Computed values

V3Cr3B4 (Amm2) was studied in r2SCAN meta-GGA (remark: metallic, and in good metals electrons carry most of the heat), where its B/G equals 1.34, its v$_l$ equals 9.63 km/s, its sound velocity v$_T$ (shear mode) equals 5.89 km/s, its average elastic wave velocity v$_m$ equals 6.50 km/s, its Debye temperature equals 922 K and its minimum lattice thermal conductivity equals 2.7 W m⁻¹ K⁻¹. Within r2SCAN meta-GGA, hexagonal La$_3$Ni$_3$Bi (P6$_3$/m) is found to have a CIE 1976 lightness of 76, a CIELAB a* (+ red, − green) of 0.00, a colour coordinate b* of 2 and a colour coordinate C* (CIELAB) of 2. Within r2SCAN meta-GGA, orthorhombic CaBi$_2$TaO$_8$ (Cmmm) is found to have a zz component of the Ca electric-field-gradient tensor in its principal axis system of 4.17 ×10²¹ V/m², an EFG asymmetry parameter η at the Ca site of 0.36, an unsigned quadrupole coupling constant (QCC) of Ca of 4.12 MHz, a highest ν$_{NQR}$(Ca) of 0.870 MHz, a zz component of the Bi electric-field-gradient tensor in its principal axis system of 17.1 ×10²¹ V/m² and an EFG asymmetry parameter η at the Bi site of 0.49. Im-3m Nb(110) on C2/c Y2GeO5(20-1) was studied in r²SCAN+rVV10 with HSE06 band edges (remark: this method failed a lab check: a barrier's change between two metals on one substrate), where its barrier height Φ$_{Bn}$ equals 1.58 eV and its barrier height Φ$_{Bp}$ equals 4.28 eV. Within mBEEF, RbAgHgSe2 (I-4m2) is found to have a formation energy of -0.5 eV per atom. Within DFT (PBEsol), the rhombohedral NiGaF$_6$(10-10) surface (R-3) (d$_{slab}$ = 5.6 Å) is found to have a net spin moment of 0.2 μB/atom. monoclinic BiSb$_3$Te$_6$ (Cm) was studied in HSE06+SOC, where its 300 K intrinsic carrier concentration equals 4e+17 cm⁻³, its 600 K intrinsic carrier concentration equals 6.2e+18 cm⁻³ and its 900 K intrinsic carrier concentration equals 2.2e+19 cm⁻³. Ca3YAs3 (P213) was studied in r2SCAN meta-GGA, where its mean Ca on-site force constant equals 78 N/m, its mean Y on-site force constant equals 100 N/m and its mean As on-site force constant equals 95 N/m. lead(111) deposited on rhodium silicide (001) (FeSi structure) was studied in r²SCAN+rVV10, where its work of interfacial separation per unit area equals 1.44 J m-2, its work of adhesion (lesser of the work of separation and twice the metal surface energy) equals 0.93 J m-2, its contact angle equals 0 ° and its equilibrium interfacial distance d$_0$ equals 2.26 Å. rhombohedral copper(I) borate (Cu$_3$BO$_3$) (R-3c) was studied in r²SCAN+U, where its net spin moment equals 0.0 μB/atom. Within r²SCAN+rVV10, tetragonal ordered CdSn$_{0.5}$Si$_{0.5}$As$_2$ (I-4) is found to have an energy above the convex hull of 2 meV atom⁻¹, an energy of cohesion of 3.08 eV per atom, a theoretical density of 5.41 g/cm^3 and a formation energy with SOC of -0.182 eV per atom. Within r2SCAN meta-GGA, cubic ScZrNiPt (F-43m) is found to have a formation energy of -0.8 eV per atom. Ca3Co4Ga4 (I-43m) was studied in r2SCAN meta-GGA, where its elongation of the equilibrium crystal habit equals 1, its equilibrium crystal shape (ECS) flatness equals 1, its ⟨γ⟩_Wulff equals 1.30 J m-2, its E$_f$ of a 5 nm nanoparticle equals -0.107 eV per atom, its equilibrium morphology sphericity equals 0.99 and its contribution of {100} to the surface area of the equilibrium crystal shape (ECS) equals 0.0 %. triclinic tungsten trioxide was studied in r²SCANh, where its static ε$_r$ equals 45. Experiment gives WO3 (P21/c) a static permittivity of 300. The fluorine vacancy–interstitial pair in calcium fluoride (CaF$_2$) (fluorite-type) was studied in HSE06 hybrid DFT, where its formation energy at infinite separation (fully ionized defects) equals 2.55 eV. The complex formed by substitutional fluorine on the oxygen site and substitutional silicon on the germanium site (F$_\text{O}$–Si$_\text{Ge}$) in alpha-quartz germanium dioxide (P3$_1$21) was studied in HSE06 hybrid DFT (remark: F_O–Si_Ge(-1) has rearranged away from the named sites), where its metastable (-/0) charge transition level above the VBM equals 4.28 eV and its metastable (-/0) charge transition level below the CBM equals 1.18 eV.